{"compound": "FeScInS₄ (iron scandium indium sulfide)", "space_group": "#74", "method": "PBE", "remark": "another spin order may be lower", "magnetic moment [μB/formula unit]": 4.00}